La4O3N (Cmmm) by r2SCAN meta-GGA → ρλ along the worst axis 13.5 ×10⁻¹⁶ Ω m²
BaCuAl2 (R3m) by r2SCAN meta-GGA → ρλ along the worst axis 30.9 ×10⁻¹⁶ Ω m², spin polarization of the current -8 %
Zr3Rh2AuZn3 (P-62m) by r2SCAN meta-GGA → ρλ along the worst axis 22.9 ×10⁻¹⁶ Ω m²
CaRh2Al2 (P4/mbm) by r2SCAN meta-GGA → ρλ along the worst axis 18.2 ×10⁻¹⁶ Ω m²
Ca2Pd3GeSi4 (P-4m2) by r2SCAN meta-GGA → ρλ along the worst axis 38.1 ×10⁻¹⁶ Ω m²
ScTiSn (P4/nmm) by r2SCAN meta-GGA → ρλ along the worst axis 73.3 ×10⁻¹⁶ Ω m²
Sc3Ir2Ga3 (P-62m) by r2SCAN meta-GGA → ρλ along the worst axis 21.7 ×10⁻¹⁶ Ω m²
Sr2ZnSbO6 (P2_1/c) by r2SCAN meta-GGA → ρλ along the worst axis 28.8 ×10⁻¹⁶ Ω m², spin polarization of the current -99 %